DFT (r2SCAN) predicts that FePd₆Au₂ [C2/m, #12] has an average net Bader charge per Fe atom of 0.93 e, an average net Bader charge per Pd atom of -0.06 e and an average net Bader charge per Au atom of -0.29 e.